| Compound | Space group | Method | Result |
|---|---|---|---|
| In5MgSc4 | #123 | r²SCAN | unit-cell volume 223.3 Å³; number of formula units Z 1 |
| ZnCd3STe3 | #160 | LDA | unit cell volume (hexagonal axes) 709.3 Å³; number of formula units Z 3; volume per atom 29.55 Å³ |
| CaAgScF6 | P42nm | r²SCAN | unit-cell volume 276.8 Å³; number of atoms in the cell 18 |
| GaCa2AgTe4 | #121 | N12 | volume of the conventional unit cell (Z = 2) 582.5 Å³ |
| L10 NiFe | P4/mmm | MEAM (force field) | cell volume V 23.02 Å³; number of atoms in the cell 2 |
| AlGaIn2N4 | #8 | MACE-MPA-0 (machine-learned potential) | unit-cell volume (16 atoms) 214.7 Å³; volume per atom 13.42 Å³ |
| Ir2SrO5 | #6 | r²SCAN | cell volume V 762.9 Å³; number of formula units Z 8 |
| NiPt2Co | #156 | EAM (force field) | conventional cell volume 51.84 Å³; number of atoms in the cell 4; volume per atom 12.96 Å³ |